Simulation summary

r²SCAN run on Mg2 Mn1 Ni4 Sn1 [I4/mmm] finished: volume of the unit cell = 218.6 Å³, number of atoms in the cell = 16, volume per atom = 13.66 Å³
MACE-MPA-0 (machine-learned potential) run on Ge1 Hf2 O8 Sn1 [Immm] finished: volume of the unit cell = 286.6 Å³, number of formula units Z = 2
HSE run on Au1 Bi2 Cs3 K2 [R-3m] finished: volume of the unit cell (hexagonal axes, 24 atoms) = 1058 Å³
HSE run on LiAg3O2 [Ibam] finished: volume of the unit cell (Z = 4) = 342.2 Å³, volume per atom = 14.26 Å³
GGA-PBEsol run on Ga1 N5 Y4 [C2/m] finished: volume of the unit cell (20 atoms) = 269.4 Å³
GGA-PBEsol run on Cd3 S1 Se1 Te1 [P3m1] finished: volume of the unit cell (6 atoms) = 173.5 Å³
r²SCAN run on Cr1 La1 N4 Y1 [P2_1/m] finished: volume of the unit cell (Z = 2) = 202.0 Å³
r²SCAN run on As5 Ba2 Li3 Mn3 [I-4m2] finished: volume of the unit cell = 572.3 Å³, number of atoms in the cell = 26, volume per atom = 22.01 Å³
r²SCAN run on As12 La1 Re4 [Im-3] finished: volume of the unit cell = 658.9 Å³, number of atoms in the cell = 34, volume per atom = 19.38 Å³
MACE-MPA-0 (machine-learned potential) run on B1 Ga1 La2 O6 [Fm-3m] finished: volume of the unit cell = 427.8 Å³, number of formula units Z = 4
r2SCAN+rVV10 run on C11H9NO2Se [P-1] finished: volume of the unit cell = 494.4 Å³, number of atoms in the cell = 48
SevenNet-l3i5 (machine-learned potential) run on Cu1 Ga1 Hg2 S4 [C2] finished: volume of the unit cell (16 atoms) = 364.4 Å³
mBEEF run on Ga1 Pt6 W1 [P4/mmm] finished: volume of the unit cell (Z = 1) = 117.1 Å³, volume per atom = 14.63 Å³
r²SCAN run on Ag2 Al1 Ga1 S4 [I-4] finished: volume of the unit cell = 341.9 Å³, number of formula units Z = 2, volume per atom = 21.37 Å³
MACE-MPA-0 (machine-learned potential) run on Cd1 Na1 O2 Rb1 [C2/c] finished: volume of the unit cell = 379.9 Å³, number of formula units Z = 4, volume per atom = 19.00 Å³
r²SCAN run on tetragonal lanthanum oxychloride finished: volume of the unit cell (Z = 2) = 117.8 Å³
r²SCAN run on Ba1 F1 Mg1 P1 [P4/nmm] finished: volume of the unit cell (8 atoms) = 177.2 Å³
r2SCAN+D3(BJ) run on In2 S1 Se1 [P-6m2] finished: volume of the unit cell = 224.4 Å³, number of formula units Z = 2
GGA-PBEsol run on Ni1 Rh1 Zr6 [Pm-3] finished: volume of the unit cell (8 atoms) = 152.3 Å³
PET-MAD-S 1.6 (machine-learned potential) run on Hf4 N5 Zr1 [Immm] finished: volume of the unit cell = 234.7 Å³, number of formula units Z = 2, volume per atom = 11.74 Å³
GGA-PBEsol run on bismuth antimonide [Pm-3m] finished: volume of the unit cell = 56.43 Å³, number of formula units Z = 1
HSEsol run on Sc12 Se24 Sr5 Te1 [P1] finished: volume of the unit cell (42 atoms) = 1121 Å³
GGA-PBEsol run on Ga3 O6 Sc1 [Cm] finished: volume of the unit cell (20 atoms) = 213.8 Å³, volume per atom = 10.69 Å³
r²SCAN run on Ag1 O13 Sb5 [Cmcm] finished: volume of the unit cell (76 atoms) = 976.6 Å³